Computed values

compound & space group & method & result \\
\hline
WZ InP & - & RPBE & unit cell volume (Z = 2) 108.4 Å³ \\
PbSSeSn & Pmmn, no. 59 & PET-OMat-S (machine-learned potential) & unit cell volume 220.3 Å³; number of formula units Z 2; volume per atom 27.54 Å³ \\
ZrVSi2 & Pmmm & PBE & unit cell volume (Z = 1) 62.36 Å³ \\
Ga$_{5}$Nb$_{2}$Pd & C222, no. 21 & PBEsol & unit cell volume 248.0 Å³; number of atoms in the cell 16 \\
HfN$_{2}$Zn & Pna2$_{1}$, no. 33 & r2SCAN & unit cell volume 214.4 Å³; number of formula units Z 4 \\
AsK$_{2}$Na & F$\bar{4}$3m, no. 216 & r2SCAN & unit cell volume 456.5 Å³; number of atoms in the cell 16; volume per atom 28.53 Å³ \\
GaGe$_{3}$Pt$_{4}$Y$_{2}$ & P$\bar{4}$m2, no. 115 & r2SCAN & unit cell volume (Z = 1) 183.5 Å³; volume per atom 18.35 Å³ \\
Ta3NbSe2 & P4mm & r2SCAN+rVV10 & unit cell volume 113.1 Å³; number of formula units Z 1 \\
C$_{3}$Si$_{5}$ & R3m, no. 160 & r2SCAN & unit cell volume (hexagonal axes, 24 atoms) 297.5 Å³ \\
Hf$_{2}$MoO$_{8}$Ti & C2/m, no. 12 & r2SCAN & unit cell volume (24 atoms) 280.7 Å³; volume per atom 11.70 Å³ \\
Cd$_{2}$O$_{3}$Zn & Cc, no. 9 & SevenNet-0 (machine-learned potential) & unit cell volume (Z = 4) 368.4 Å³ \\
ordered CoGe$_{0.5}$Si$_{2.5}$Pd & P4mm, no. 99 & r2SCAN & unit cell volume (10 atoms) 130.4 Å³ \\
Mo$_{2}$O$_{4}$Sr & I4$_{1}$/amd, no. 141 & r2SCAN+U & unit cell volume (Z = 4) 404.9 Å³ \\
PdCoCu4 & Pmmm & EAM (force field) & unit cell volume (6 atoms) 73.98 Å³ \\
Cd5HgSe2Te4 & C2 & r2SCAN & unit cell volume (24 atoms) 794.4 Å³ \\
SnMoS4 & P-6m2 & r2SCAN+D3(BJ) & unit cell volume (Z = 1) 120.4 Å³ \\
Mg$_{5}$SSe$_{3}$Te & Imm2, no. 44 & r2SCAN & unit cell volume 537.5 Å³; number of formula units Z 2 \\
ilmenite-type ZnGeO3 & R-3 & PET-OMat-S+D3(BJ) (machine-learned potential) & unit cell volume (hexagonal axes) 303.7 Å³; number of formula units Z 6 \\
CaCoF$_{4}$ & I4/mcm, no. 140 & r2SCAN+U & unit cell volume (Z = 4) 296.2 Å³; volume per atom 12.34 Å³ \\
Ca3AlGaAs4 & C2 & PBEsol & unit cell volume 850.8 Å³; number of atoms in the cell 36 \\
CuLaNiSi$_{2}$ & I$\bar{4}$m2, no. 119 & BLYP & unit cell volume (10 atoms) 177.5 Å³ \\
MgNa$_{2}$Sn & P6$_{3}$/mmc, no. 194 & PBE & unit cell volume (8 atoms) 226.9 Å³ \\
Mo$_{4}$N$_{15}$Ti$_{12}$ & P$\bar{3}$m1, no. 164 & r2SCAN & unit cell volume (31 atoms) 304.1 Å³ \\
Co$_{2}$NiPtTi$_{2}$W$_{2}$ & Cmmm, no. 65 & r2SCAN & unit cell volume (16 atoms) 215.8 Å³ \\